First-principles data

r²SCAN predicts that γ-MoC [P-6m2] has a unit cell volume of 20.67 Å³ and a number of formula units Z of 1.
r²SCAN predicts that FeCo₆Ga₅ [Cmmm] has a unit cell volume (Z = 2) of 279.4 Å³.
PBE gives Na₂PrTe₂F [Cmmm] a unit cell volume (Z = 2) of 381.7 Å³.
PBEsol gives cubic perovskite PbTiO₃ a unit cell volume (5 atoms) of 60.23 Å³.
PET-OMat-S (machine-learned potential) gives Nb₆AgAu₃ [Amm2] a unit cell volume (20 atoms) of 360.8 Å³.
r²SCAN+rVV10 predicts that Mo₃Pt₂Cu₃ [R32] has a unit cell volume (hexagonal axes) of 343.1 Å³ and a number of atoms in the cell of 24.
r²SCAN+rVV10 gives Ca₃PbI₈ [R3̄m] a unit cell volume (hexagonal axes, 36 atoms) of 1479 Å³ and a volume per atom of 41.09 Å³.
r²SCAN+rVV10 predicts that orthorhombic antiperovskite Sr₃SiO has a unit cell volume of 506.6 Å³ and a number of atoms in the cell of 20.
PBE gives Cd₂HgS₂Se [Cm] a unit cell volume of 331.5 Å³ and a number of atoms in the cell of 12.
vdW-DF-cx predicts that ReSSe [P3̄m1] has a unit cell volume (Z = 2) of 109.1 Å³.
PET-OMat-S (machine-learned potential) gives Ge-IV a unit cell volume of 348.8 Å³ and a number of atoms in the cell of 16.
SevenNet-0+D3(BJ) (machine-learned potential) gives ScTiTaO₆ [P4₂nm] a unit cell volume of 206.5 Å³ and a number of formula units Z of 2.
r²SCAN gives ZrIr₂Zn [C2/m] a unit cell volume (Z = 4) of 249.4 Å³.
PET-MAD-S 1.6 (machine-learned potential) predicts that GeAs₂S₂Te₂ [Imm2] has a unit cell volume of 353.2 Å³, a number of formula units Z of 2 and a volume per atom of 25.23 Å³.
HSE06 gives gamma-TiAl [P4/mmm] a unit cell volume (Z = 1) of 32.04 Å³ and a volume per atom of 16.02 Å³.
PET-OMAD-S (machine-learned potential) gives NbAg [Pmma] a unit cell volume (Z = 2) of 68.08 Å³.
MACE-MPA-0 (machine-learned potential) gives Pd4AuNiSn4 [Pm] a unit cell volume of 192.8 Å³ and a number of atoms in the cell of 10.
r²SCAN+SOC gives InLaAu2Zn2 [C2/m] a unit cell volume of 250.6 Å³ and a number of atoms in the cell of 12.
PBEsol predicts that Sr₂TaNbN₂O₄ [I4] has a unit cell volume of 260.7 Å³ and a number of formula units Z of 2.
MACE-MPA-0 (machine-learned potential) gives TaNb₃N₄ [C2] a unit cell volume of 175.6 Å³ and a number of formula units Z of 2.
revTPSS gives Hf₂MoPb [P4/mmm] a unit cell volume of 79.93 Å³, a number of atoms in the cell of 4 and a volume per atom of 19.98 Å³.
r²SCANh predicts that MgHgGe2P4 [I-4] has a unit cell volume (16 atoms) of 352.2 Å³ and a volume per atom of 22.01 Å³.
PET-OMat-S (machine-learned potential) predicts that LaPd₅Al₂ [I4/mmm] has a unit cell volume (Z = 2) of 270.0 Å³.
r²SCAN gives Ta₂NbN [C222₁] a unit cell volume of 237.1 Å³ and a number of atoms in the cell of 16.